Calculated properties

| compound | symmetry | case | functional | result |
|---|---|---|---|---|
| Ba4N2S | Fd-3m | - | r²SCAN | hole mass (harmonic mean over directions) 3.944 m_e |
| Ba3In4O9 | R32, no. 155 | n-type carriers | r2SCAN + SOC | Seebeck coefficient at 300 K (doping 1e+18 per cm³) -330 μV/K; Seebeck coefficient at 300 K (doping 1e+19 per cm³) -149 μV/K; Seebeck coefficient at 300 K (doping 1e+20 per cm³) -40 μV/K |
| huntite-type CeSc3(BO3)4 | - | - | r2SCAN+U shifted to the HSE06 gap | refractive index at 589 nm (across c) 1.78; refractive index at 589 nm (along c) 1.72 |
| Ca11Fe2N10 | Cm, no. 8 | - | r²SCAN | electron mass (along b) 1.8 m_e; electron mass (along a) 2.8 m_e |
| AuInZrTe3 | Cmcm, no. 63 | - | r2SCAN+rVV10 | formation energy -0.6 eV/atom |
| Nb2Mn3Sn | R-3m, no. 166 | with the lattice vectors of Nb2Mn3Ge | HSE | density of states within about 0.2 eV of the Fermi level 0.527 states/eV per atom; spin polarisation near the Fermi level -14.92 %; largest spin moment on one atom 4.019 μB |
| Ag3AuSeS | I2_13, no. 199 | - | r2SCAN shifted to the HSE06 gap | refractive index at long wavelengths 3.23; electronic permittivity 10.4; refractive index at 589 nm 3.40; onset of direct absorption at 1 per μm 1.18 eV; computed onset above band gap 0.18 eV; onset of direct absorption at 10 per μm 1.75 eV |
| Zr2Pd9In | P4/mmm, no. 123 | - | r²SCAN | absorption of a small sphere in water (400 to 700 nm) 9.5 μm²/μm³; absorption of a small sphere in water (700 to 1350 nm) 2.3 μm²/μm³ |